At the r2SCAN with spin–orbit coupling level, CaP (calcium monophosphide) [P6̄2m, No. 189] (remark: The undoped crystal's own electrons and holes change the coefficient by 10 μV/K or more up to 10¹⁸ per cm³ at 600 K and up to 10¹⁹ at 900 K, and the second set's often at heavier doping and lower temperature too. Those values, of which some even have their sign reversed, hang on the gap, and on giving electrons and holes the same relaxation time. r2SCAN usually makes a gap too narrow. HSE06 gives these bands a gap of 0.97 eV) shows an intrinsic Seebeck coefficient along the a axis at 300 K of 710 μV K⁻¹, an intrinsic Seebeck coefficient along the a axis at 600 K of 442 μV K⁻¹, an intrinsic Seebeck coefficient along the a axis at 900 K of 309 μV K⁻¹, a thermoelectric power of the undoped crystal parallel to the c axis at 300 K of -632 μV K⁻¹, a thermoelectric power of the undoped crystal parallel to the c axis at 600 K of -386 μV K⁻¹ and a thermoelectric power of the undoped crystal parallel to the c axis at 900 K of -292 μV K⁻¹.
At the r2SCAN level, Ag3BiS3 [R3c] shows a B0 of 32 GPa.
According to r2SCAN, SrAg₂F₈ [I4̄, No. 82] has a ∂Eg/∂p of -16.9 meV/GPa, a calculated band gap volume deformation potential of 0.55 eV, a calculated change in the smallest direct energy gap per unit volumetric strain of 0.55 eV and a bulk modulus of 32.8 GPa.
At the strained cells' stresses (r2SCAN+U) level, Lu3CuO6 [P-1] shows a longitudinal elastic stiffness given to AMSET of 268 GPa.
According to r2SCAN+U, ZnSnVF₆ [P3̄1c, No. 163] has an average Bader charge of Zn of 1.51 e, an average Bader charge of Sn of 1.71 e, an average Bader charge of V of 1.61 e and an average Bader charge of F of -0.81 e.
At the r2SCAN+U level, AlWO₄ [C2/m, No. 12] shows an Al–O nearest-neighbor distance of 1.89 Å and a W–O nearest-neighbor distance of 1.91 Å.
According to r2SCAN, a (310)-oriented surface of thiospinel CuTi₂S₄ [Fd3̄m, No. 227] has a work function of 5.17 eV.
At the r2SCAN level, CaLaO₂ [Fd3̄m, No. 227] shows a polarization-dependent reflectance difference (633 nm) of 0 points and an a* − b* of -54.
At the r2SCAN level, ScZr₄N₅ [I4/m, No. 87] shows an average volume per atom of 11.9 Å^3/atom.
According to r2SCAN, ScPd₃In₂ [P3̄m1, No. 164] has an average QTAIM atomic volume of Sc of 10.5 Å3, an average QTAIM atomic volume of Pd of 20.0 Å3 and an average QTAIM atomic volume of In of 17.1 Å3.
According to LDA, IrRh2Fe3Co2 [Fmmm] has a near-Fermi-level density of states (DOS, window half-width ≈ 0.2 eV) of 1.440 states/eV per atom, a spin polarization near EF of 22.94 % and a largest on-site spin moment of 2.516 Bohr magnetons.
At the r2SCAN+D3(BJ) level, ordered Ge₀.₅Si₀.₅C [P6̄m2, No. 187] (+0.5% uniaxial strain along [1-100]) shows a softest optical mode frequency at q = 0 (negative if unstable) of 36.61 cm-1, an average lattice thermal conductivity at 300 K of 58.15 W/(m K), a κ_lat ⊥ c at 300 K of 86.21 W/(m K), a lattice thermal conductivity parallel to c (300 K) of 2.034 W/(m K) and a Tr(κL)/3 at 300 K with zero isotopic mass variance of 61.30 W/(m K).
According to vdW-DF-cx, MoBr₃ (molybdenum tribromide) [C2/m, No. 12] (on the lattice of MoCl3) has a largest on-site spin moment of 1.468 Bohr magnetons.
At the r2SCAN level, BaGdF5 [C2/c] shows a magnetic polarization J of 0.76 T.
At the r2SCAN level, Mo3Ni [Cmmm] shows an orbital-resolved DOS at EF for Mo 4d (eV⁻¹ per Mo atom) of 0.70 and an orbital-resolved DOS at EF for Ni 3d (eV⁻¹ per Ni atom) of 0.96.
At the r2SCAN+U+rVV10 level, Ag₆NiBr₁₂ [R3̄, No. 148] shows an elastic stiffness constant C11 of 60.1 GPa, an elastic stiffness constant C12 of 35.8 GPa, an elastic stiffness constant C13 of 26.6 GPa, an elastic stiffness constant C33 of 42.2 GPa, an elastic stiffness constant C44 of 8.5 GPa and an elastic stiffness constant C14 of -1.3 GPa.
According to PET-MAD-S 1.6 (machine-learned potential), Ba₃WO₆ (tribarium tungstate) [Fm3̄m, No. 225] has an average volume per atom of 17.3 Å^3/atom.
According to PBEsol, Ta₂NbSn₂ [P4/mbm, No. 127] (remark: without LO-TO splitting) has a top zone-centre optical mode of 245 cm-1.
At the PBEsol level, RuC₂ [Pmmn, No. 59] shows an average volume per atom of 9.2 Å^3/atom.
At the MACE-MPA-0 (machine-learned potential) level, Ag2InGaO4 [P312] shows a B0 of 114 GPa.
According to r2SCAN, PtAuSb₄ [P2₁/c, No. 14] has an orbital-resolved DOS at EF for Pt 5d (eV⁻¹ per Pt atom) of 0.29, an orbital-resolved DOS at EF for Au 5d (eV⁻¹ per Au atom) of 0.20, an orbital-resolved DOS at EF for Sb 5s (eV⁻¹ per Sb atom) of 0.082 and an orbital-resolved DOS at EF for Sb 5p (eV⁻¹ per Sb atom) of 0.39.
At the r2SCAN level, TiTa2N3 [R-3m] shows a magnetic moment of 0.00 Bohr magnetons per atom.
According to PBEsol+DMFT, CrV2NbN4 [R3m] has a highest long-lived on-site d-electron moment in the paramagnetic (PM) phase of 2.504 Bohr magnetons and a largest instantaneous d-electron local moment of 2.819 Bohr magnetons.
According to HSE06, HgGa₄As₄S [R3m, No. 160] has a magnetic moment of 0.00 Bohr magnetons per atom.